Hg₃MgSe₄ [R3m] | r²SCAN | unit cell volume (hexagonal axes) 690.9 Å³ | number of atoms in the cell 24
Sr4V2BiO9 [Cm] | PBE+U | unit cell volume 462.1 Å³ | number of atoms in the cell 32 | volume per atom 14.44 Å³